Simulation summary

Crystal; Symmetry; Theory; Remark; Result
Zr₂₈Ti₈In₉Pb₃C₂₀Bi₈As; No. 156; r²SCAN; -; "volumetric mass density 7.66 g/cm³; energy relative to competing phases 82 meV per atom; energy of cohesion 5.93 eV/atom; density of states at the Fermi level 0.31 per eV per atom"
amorphous Ge38As5Se49S8; -; HSE06; a learned potential made the glass; calculated Eg (without band tails) 1.987 eV
Cs₂NaLuAs₂; No. 72; HSE06; -; calculated band-gap energy 1.95 eV
C₂₈H₂₈CdCl₂N₈; No. 2; r2SCAN+rVV10; -; "elastic tensor component C44 2.0 GPa; elastic tensor component C55 10.2 GPa; elastic tensor component C66 6.9 GPa; elastic tensor component C14 -2.7 GPa; elastic tensor component C15 -0.3 GPa; elastic tensor component C16 -5.5 GPa"
Rb₂KErCl₆; No. 14; r2SCAN+rVV10; -; "hole effective mass along the b axis 17 mₑ; hole effective mass mh* at 6° from the (001) normal 23 mₑ; effective mass of holes at 6° to the a-axis 36 mₑ"
BaNdGaO₄; No. 19; r²SCAN; -; "high-frequency edge of the phonon DOS 709 cm^-1; maximum longitudinal phonon frequency at the Gamma point 709 cm^-1; average phonon frequency 289 cm^-1; θD (from mean phonon frequency) 555 K; widest phononic band gap 75 cm^-1; zero-point vibrational energy (ZPVE) 53.8 meV per atom"
MgErCu₂; No. 225; HSE06; not the ground state; magnetic moment per atom 0.84 μ_B/atom
Ag2ZrIn; Fm-3m; r²SCAN; metallic, and in good metals electrons carry most of the heat; "B/G ratio 4.01; longitudinal elastic wave velocity (vl) 4.11 km/s; speed of sound (transverse waves) 1.78 km/s; Debye velocity 2.01 km/s; θ_Debye 223 K; lower limit of lattice thermal conductivity 0.59 W/m-K"